Sr2LaBiO6 (space group R-3, no. 148), electrons by r2SCAN with spin–orbit coupling -> maximum power factor per unit relaxation time (PF/τ) at 300 K 10 ×10¹⁰ W/(m K² s), maximum power factor per unit relaxation time (PF/τ) at 600 K 28 ×10¹⁰ W/(m K² s), maximum power factor per unit relaxation time (PF/τ) at 900 K 42 ×10¹⁰ W/(m K² s)
Sr3In2O6 (space group I4/mmm, no. 139), holes by r2SCAN with spin–orbit coupling -> maximum power factor per unit relaxation time (PF/τ) at 300 K 9.3 ×10¹⁰ W/(m K² s), maximum power factor per unit relaxation time (PF/τ) at 600 K 21 ×10¹⁰ W/(m K² s), maximum power factor per unit relaxation time (PF/τ) at 900 K 36 ×10¹⁰ W/(m K² s)
YAsOSe2 (space group P4/nmm, no. 129), holes by r2SCAN with spin–orbit coupling (remark: The undoped crystal's own electrons and holes change the coefficient by 10 μV/K or more up to 10¹⁸ per cm³ at 300 K, up to 10¹⁹ at 600 K and up to 10²⁰ at 900 K, and the second set's often at heavier doping and lower temperature too. Those values, of which some even have their sign reversed, hang on the gap, and on giving electrons and holes the same relaxation time. r2SCAN usually makes a gap too narrow) -> maximum power factor per unit relaxation time (PF/τ) at 600 K 140 ×10¹⁰ W/(m K² s), maximum power factor per unit relaxation time (PF/τ) at 900 K 180 ×10¹⁰ W/(m K² s)
Hg3SeS2 (space group Cmc21, no. 36), holes by r2SCAN with spin–orbit coupling (remark: The undoped crystal's own electrons and holes change the coefficient by 10 μV/K or more up to 10¹⁹ per cm³ at 300 K, up to 10²⁰ at 600 K and up to 10²⁰ at 900 K, and the second set's often at heavier doping and lower temperature too. Those values, of which some even have their sign reversed, hang on the gap, and on giving electrons and holes the same relaxation time. r2SCAN can close a real gap. HSE06 gives these bands a gap of 0.23 eV) -> maximum power factor per unit relaxation time (PF/τ) at 300 K 7.4 ×10¹⁰ W/(m K² s), maximum power factor per unit relaxation time (PF/τ) at 600 K 24 ×10¹⁰ W/(m K² s), maximum power factor per unit relaxation time (PF/τ) at 900 K 41 ×10¹⁰ W/(m K² s)
fluoro-tremolite Ca2Mg5Si8O22F2, electrons by r2SCAN with spin–orbit coupling -> maximum power factor per unit relaxation time (PF/τ) at 300 K 2.9 ×10¹⁰ W/(m K² s), maximum power factor per unit relaxation time (PF/τ) at 600 K 7.9 ×10¹⁰ W/(m K² s), maximum power factor per unit relaxation time (PF/τ) at 900 K 15 ×10¹⁰ W/(m K² s)
Ca4SnS5 (space group I4, no. 79), electrons by HSE06 with spin–orbit coupling -> maximum power factor per unit relaxation time (PF/τ) at 300 K 59 ×10¹⁰ W/(m K² s), maximum power factor per unit relaxation time (PF/τ) at 600 K 100 ×10¹⁰ W/(m K² s), maximum power factor per unit relaxation time (PF/τ) at 900 K 130 ×10¹⁰ W/(m K² s)
Cu2InAlS4 (space group I-42m), holes by HSE06 with spin–orbit coupling -> maximum power factor per unit relaxation time (PF/τ) at 300 K 15 ×10¹⁰ W/(m K² s), maximum power factor per unit relaxation time (PF/τ) at 600 K 49 ×10¹⁰ W/(m K² s), maximum power factor per unit relaxation time (PF/τ) at 900 K 80 ×10¹⁰ W/(m K² s)
CaZrO3 (calcium zirconium trioxide) (space group R3c, no. 161), electrons by HSE06 with spin–orbit coupling -> maximum power factor per unit relaxation time (PF/τ) at 300 K 12 ×10¹⁰ W/(m K² s), maximum power factor per unit relaxation time (PF/τ) at 600 K 39 ×10¹⁰ W/(m K² s), maximum power factor per unit relaxation time (PF/τ) at 900 K 59 ×10¹⁰ W/(m K² s)
half-Heusler TiIrAs (space group F-43m), holes by HSE06 with spin–orbit coupling -> maximum power factor per unit relaxation time (PF/τ) at 300 K 8.6 ×10¹⁰ W/(m K² s), maximum power factor per unit relaxation time (PF/τ) at 600 K 35 ×10¹⁰ W/(m K² s), maximum power factor per unit relaxation time (PF/τ) at 900 K 73 ×10¹⁰ W/(m K² s)
LuCuO2 (space group R-3m, no. 166), electrons by r2SCAN with spin–orbit coupling -> maximum power factor per unit relaxation time (PF/τ) at 300 K 11 ×10¹⁰ W/(m K² s), maximum power factor per unit relaxation time (PF/τ) at 600 K 35 ×10¹⁰ W/(m K² s), maximum power factor per unit relaxation time (PF/τ) at 900 K 61 ×10¹⁰ W/(m K² s)
BaP3 (space group P21/c, no. 14), electrons by r2SCAN with spin–orbit coupling -> maximum power factor per unit relaxation time (PF/τ) at 300 K 25 ×10¹⁰ W/(m K² s), maximum power factor per unit relaxation time (PF/τ) at 600 K 44 ×10¹⁰ W/(m K² s), maximum power factor per unit relaxation time (PF/τ) at 900 K 54 ×10¹⁰ W/(m K² s)
BaTiSe3 (barium titanium selenide) (space group P63/mmc, no. 194), electrons by r2SCAN with spin–orbit coupling (remark: The undoped crystal's own electrons and holes change the coefficient by 10 μV/K or more up to 10²⁰ per cm³ at 300 K, up to 10²¹ at 600 K and up to 10²¹ at 900 K, and the second set's often at heavier doping and lower temperature too. Those values, of which some even have their sign reversed, hang on the overlap, and on giving electrons and holes the same relaxation time. r2SCAN can close a real gap. HSE06 gives these bands no gap) -> maximum power factor per unit relaxation time (PF/τ) at 300 K 3.1 ×10¹⁰ W/(m K² s), maximum power factor per unit relaxation time (PF/τ) at 600 K 3.4 ×10¹⁰ W/(m K² s), maximum power factor per unit relaxation time (PF/τ) at 900 K 1.4 ×10¹⁰ W/(m K² s)
TlVO3 (space group Pbcm), holes by r2SCAN with spin–orbit coupling -> maximum power factor per unit relaxation time (PF/τ) at 300 K 19 ×10¹⁰ W/(m K² s), maximum power factor per unit relaxation time (PF/τ) at 600 K 32 ×10¹⁰ W/(m K² s), maximum power factor per unit relaxation time (PF/τ) at 900 K 34 ×10¹⁰ W/(m K² s)
BaTiO3 (barium metatitanate) (space group P21/m, no. 11), holes by r2SCAN with spin–orbit coupling -> maximum power factor per unit relaxation time (PF/τ) at 300 K 13 ×10¹⁰ W/(m K² s), maximum power factor per unit relaxation time (PF/τ) at 600 K 26 ×10¹⁰ W/(m K² s), maximum power factor per unit relaxation time (PF/τ) at 900 K 32 ×10¹⁰ W/(m K² s)
β1-Cu3Al, electrons by r2SCAN with spin–orbit coupling (remark: The undoped crystal's own electrons and holes change the coefficient by 10 μV/K or more up to 10²¹ per cm³ at 300 K, up to 10²¹ at 600 K and up to 10²¹ at 900 K, and the second set's often at heavier doping and lower temperature too. Those values hang on the overlap, and on giving electrons and holes the same relaxation time. r2SCAN can close a real gap) -> maximum power factor per unit relaxation time (PF/τ) at 300 K 0.00098 ×10¹⁰ W/(m K² s), maximum power factor per unit relaxation time (PF/τ) at 600 K 0.0051 ×10¹⁰ W/(m K² s), maximum power factor per unit relaxation time (PF/τ) at 900 K 0.0085 ×10¹⁰ W/(m K² s)
YAgSe2 (space group P212121, no. 19), electrons by r2SCAN with spin–orbit coupling -> maximum power factor per unit relaxation time (PF/τ) at 300 K 10 ×10¹⁰ W/(m K² s), maximum power factor per unit relaxation time (PF/τ) at 600 K 24 ×10¹⁰ W/(m K² s), maximum power factor per unit relaxation time (PF/τ) at 900 K 41 ×10¹⁰ W/(m K² s)
TlHCO2 (space group Pnna), holes by HSE06 with spin–orbit coupling -> maximum power factor per unit relaxation time (PF/τ) at 300 K 9.2 ×10¹⁰ W/(m K² s), maximum power factor per unit relaxation time (PF/τ) at 600 K 19 ×10¹⁰ W/(m K² s), maximum power factor per unit relaxation time (PF/τ) at 900 K 25 ×10¹⁰ W/(m K² s)
Ag3SnP7 (space group P21/m, no. 11), holes by r2SCAN with spin–orbit coupling (remark: The undoped crystal's own electrons and holes change the coefficient by 10 μV/K or more up to 10¹⁸ per cm³ at 600 K and up to 10¹⁹ at 900 K, and the second set's often at heavier doping and lower temperature too. Those values hang on the gap, and on giving electrons and holes the same relaxation time. r2SCAN usually makes a gap too narrow. HSE06 gives these bands a gap of 1.09 eV) -> maximum power factor per unit relaxation time (PF/τ) at 300 K 8.6 ×10¹⁰ W/(m K² s), maximum power factor per unit relaxation time (PF/τ) at 600 K 25 ×10¹⁰ W/(m K² s), maximum power factor per unit relaxation time (PF/τ) at 900 K 39 ×10¹⁰ W/(m K² s)
melilite-type dibarium magnesium disilicate, holes by HSE06 with spin–orbit coupling (remark: The holes are so heavy that they may hop rather than move in bands, which the calculation assumes) -> maximum power factor per unit relaxation time (PF/τ) at 300 K 9.1 ×10¹⁰ W/(m K² s), maximum power factor per unit relaxation time (PF/τ) at 600 K 10 ×10¹⁰ W/(m K² s)
Na2Cu4S3 (space group C2/m), electrons by r2SCAN with spin–orbit coupling (remark: The undoped crystal's own electrons and holes change the coefficient by 10 μV/K or more up to 10¹⁸ per cm³ at 300 K, up to 10²⁰ at 600 K and up to 10²⁰ at 900 K, and the second set's often at heavier doping and lower temperature too. Those values, of which some even have their sign reversed, hang on the gap, and on giving electrons and holes the same relaxation time. r2SCAN usually makes a gap too narrow. HSE06 gives these bands a gap of 0.78 eV) -> maximum power factor per unit relaxation time (PF/τ) at 300 K 2.8 ×10¹⁰ W/(m K² s), maximum power factor per unit relaxation time (PF/τ) at 600 K 9.4 ×10¹⁰ W/(m K² s), maximum power factor per unit relaxation time (PF/τ) at 900 K 14 ×10¹⁰ W/(m K² s)
ordered Mg0.5Cd0.5Te (space group Cm, no. 8), electrons by r2SCAN with spin–orbit coupling -> maximum S²σ/τ at 900 K for abs(S) ≥ 100 μV/K 8.0 ×10¹⁰ W/(m K² s)
podlesnoite (BaCa2(CO3)2F2), electrons by HSE06 with spin–orbit coupling -> maximum power factor per unit relaxation time (PF/τ) at 300 K 7.8 ×10¹⁰ W/(m K² s), maximum power factor per unit relaxation time (PF/τ) at 600 K 16 ×10¹⁰ W/(m K² s), maximum power factor per unit relaxation time (PF/τ) at 900 K 23 ×10¹⁰ W/(m K² s)
HoWO4Cl (space group C2/m), holes by DFT-HSE06 -> maximum power factor per unit relaxation time (PF/τ) at 300 K 27 ×10¹⁰ W/(m K² s), maximum power factor per unit relaxation time (PF/τ) at 600 K 36 ×10¹⁰ W/(m K² s), maximum power factor per unit relaxation time (PF/τ) at 900 K 42 ×10¹⁰ W/(m K² s)
Cu2ZrTe2Se (space group C2/m), electrons by HSE06 with spin–orbit coupling -> maximum power factor per unit relaxation time (PF/τ) at 300 K 6.4 ×10¹⁰ W/(m K² s), maximum power factor per unit relaxation time (PF/τ) at 600 K 15 ×10¹⁰ W/(m K² s), maximum power factor per unit relaxation time (PF/τ) at 900 K 21 ×10¹⁰ W/(m K² s)
Sr3Ga3Ge2NbO14 (space group P321, no. 150), electrons by HSE06 with spin–orbit coupling -> maximum S²σ/τ at 300 K for abs(S) ≥ 100 μV/K 5.5 ×10¹⁰ W/(m K² s)
Ti7Sn3O20 (space group Cmmm, no. 65), electrons by HSE06 with spin–orbit coupling -> maximum power factor per unit relaxation time (PF/τ) at 300 K 5.3 ×10¹⁰ W/(m K² s), maximum power factor per unit relaxation time (PF/τ) at 600 K 12 ×10¹⁰ W/(m K² s), maximum power factor per unit relaxation time (PF/τ) at 900 K 18 ×10¹⁰ W/(m K² s)
CaRh2O4 (space group Pnma, no. 62), electrons by r2SCAN with spin–orbit coupling (remark: The undoped crystal's own electrons and holes change the coefficient by 10 μV/K or more up to 10¹⁸ per cm³ at 900 K, and the second set's often at heavier doping and lower temperature too. Those values hang on the gap, and on giving electrons and holes the same relaxation time. r2SCAN usually makes a gap too narrow. HSE06 gives these bands a gap of 2.76 eV) -> maximum S²σ/τ at 300 K for abs(S) ≥ 100 μV/K 4.6 ×10¹⁰ W/(m K² s)
ordered AgAlTe1.5S0.5 (space group C2, no. 5), holes by HSE06 with spin–orbit coupling -> maximum S²σ/τ at 300 K for abs(S) ≥ 100 μV/K 4.4 ×10¹⁰ W/(m K² s)
AgIn3Sb2Te2 (space group P-4m2), electrons by HSE06 with spin–orbit coupling -> maximum S²σ/τ at 300 K for abs(S) ≥ 100 μV/K 0.66 ×10¹⁰ W/(m K² s), maximum S²σ/τ at 600 K for abs(S) ≥ 100 μV/K 2.0 ×10¹⁰ W/(m K² s)
NbSe2Br2 (space group P-1), electrons by HSE06 with spin–orbit coupling -> maximum power factor per unit relaxation time (PF/τ) at 300 K 12 ×10¹⁰ W/(m K² s), maximum power factor per unit relaxation time (PF/τ) at 600 K 24 ×10¹⁰ W/(m K² s), maximum power factor per unit relaxation time (PF/τ) at 900 K 29 ×10¹⁰ W/(m K² s)
AgZnInF6 (space group P-31c, no. 163), holes by r2SCAN with spin–orbit coupling (remark: The holes are so heavy that they may hop rather than move in bands, which the calculation assumes) -> maximum power factor per unit relaxation time (PF/τ) at 300 K 15 ×10¹⁰ W/(m K² s)
CaAs2 (space group P21/m, no. 11), electrons by r2SCAN with spin–orbit coupling (remark: The undoped crystal's own electrons and holes change the coefficient by 10 μV/K or more up to 10¹⁹ per cm³ at 300 K, up to 10²⁰ at 600 K and up to 10²⁰ at 900 K, and the second set's often at heavier doping and lower temperature too. Those values hang on the overlap, and on giving electrons and holes the same relaxation time. r2SCAN can close a real gap) -> maximum S²σ/τ at 600 K for abs(S) ≥ 100 μV/K 39 ×10¹⁰ W/(m K² s)